First-principles data

Q: What does DFT (PBEsol) give for monoclinic Tl<sub>2</sub>InN<sub>3</sub>O<sub>6</sub> (C2) (remark: doubtful: the cell and its end members may not have kept one structure)?
A: The E<sub>mix</sub> (ref. TlNO<sub>2</sub> and InNO<sub>2</sub>, both P3121) is 0.289 meV per atom.